DFT results

## (001)-oriented Ni2Ba2ClF7 surface (P21/m), Cl termination above Ba
r2SCAN+U results
surface energy γ: 0.5 J/m^2

## CdRb2GeTe4 (I-42m)
HSE06 results
calculated minimum vertical gap between the valence and conduction bands: 1.56 eV
calculated E_g^SOC: 1.04 eV

## C4O6 (P21/c), at 2 GPa
r2SCAN+D3(BJ) results
minimum optical phonon frequency ω_min at the Γ point (imaginary modes negative): -130.1 cm^-1

## RhCo8Se8 (Fm-3m)
r²SCAN results
3d-projected local density of states at the Fermi level per eV per cobalt atom: 0.69
4d-projected local density of states at the Fermi level per eV per rhodium atom: 0.14
4p-projected local density of states at the Fermi level per eV per selenium atom: 0.17

## Ta2Al2Sr4Li2ON8 (P21/c)
r²SCAN results
energy above hull (E_hull): 4 meV per atom
E_coh: 5.44 eV/atom
mass per unit volume: 5.35 g/cm3
formation enthalpy with spin-orbit coupling: -1.517 eV/atom

## SnGaO3 (P-31m)
MS2 results
remark: doubtful: it includes the strain energy of another functional's geometry
formation energy per atom: -1.6 eV/atom

## RuZr on amorphous HfO2
r²SCAN results
remark: a learned potential made the glass; this method failed a lab check: effective work function on HfO₂
effective workfunction Φ_eff: 3.660 eV

## (010)-oriented Ir2LaSrGe4 surface (Amm2), 6.6 Å film
HSE06 results
workfunction: 3.8 eV

## Ti3Ni4Bi2Sb2 (I-42m), electrons
HSE06 + spin-orbit coupling results
thermoelectric power (TEP) at 900 K with doping of 1e+18 per cubic centimetre: -96 μV/K
thermoelectric power (TEP) at 900 K with doping of 1e+19 per cubic centimetre: -350 μV/K
thermoelectric power (TEP) at 900 K with doping of 1e+20 per cubic centimetre: -320 μV/K
thermoelectric power (TEP) at 900 K with doping of 1e+21 per cubic centimetre: -149 μV/K

## AlNiHo (P-62m)
r²SCAN results
mass per unit volume: 7.87 g/cm3
decomposition energy ΔE_d (compound minus competing phases): 9 meV per atom
total density of states (TDOS) at E_F: 0.75 per eV per atom

## AgCeAs2 (P4/nmm)
r²SCAN results
log-log slope of magnetic moment versus volume: 1.34
bulk modulus under hydrostatic loading: 79.8 GPa

## ordered Sr0.25Ca0.75Mg2 (R3m)
r²SCAN results
C_abs/V of a small sphere in water (400–700 nm): 34 μm²/μm³
C_abs/V of a small sphere in water (700–1350 nm): 2.3 μm²/μm³